Simulation summary

r²SCAN run on Sc8CP3S4 [R-3m] finished: interband ε2 (0.5 eV) = 7.1, interband ε2 (0.75 eV) = 3.5, interband ε2 (1 eV) = 2.8, interband ε2 (1.25 eV) = 2.0, interband ε2 (1.5 eV) = 1.8, interband ε2 (2 eV) = 5.2
r²SCAN run on Zr5C3N2 [R-3m, rhombohedral] finished: interband ε2 (3 eV) = 6.9, interband ε2 (5 eV) = 9.7